formula, space group, theory, result
G-phase Ta₆Fe₁₆Si₇, -, r²SCAN, D(E_F) with spin-orbit interaction 0.56 per eV per atom; cohesion energy calculated with SO coupling 5.53 eV/atom
Sr2Sn2As2P, C2/m, r2SCAN+rVV10, D(E_F) with spin-orbit interaction 0.20 per eV per atom
HfZr₂InC, "P4/mmm, no. 123", r²SCAN, D(E_F) with spin-orbit interaction 0.47 per eV per atom
Sc2Ti2CSb2, I4/mmm, r²SCAN, D(E_F) with spin-orbit interaction 0.55 per eV per atom
SrMg₄Au, "Pmma, no. 51", r²SCAN, D(E_F) with spin-orbit interaction 0.44 per eV per atom
BiCrO₄, "P2/c, no. 13", r2SCAN+U+rVV10, D(E_F) with spin-orbit interaction 0.05 per eV per atom
Ag₃SnBr₂F₆, "C2/m, no. 12", r²SCAN, D(E_F) with spin-orbit interaction 0.40 per eV per atom
Ca₃Bi₅, "I4̄m2, no. 119", r2SCAN+rVV10, D(E_F) with spin-orbit interaction 0.36 per eV per atom
Sc₄Pd₁₅Sn, "P4/mmm, no. 123", r²SCAN, D(E_F) with spin-orbit interaction 0.49 per eV per atom
Cr4PuS8, R-3m, r²SCAN, D(E_F) with spin-orbit interaction 0.28 per eV per atom
Sc2MoIr5B2, P4/mbm, r²SCAN, D(E_F) with spin-orbit interaction 0.47 per eV per atom
HfTa₂Sn, "P2₁/m, no. 11", r²SCAN, D(E_F) with spin-orbit interaction 0.60 per eV per atom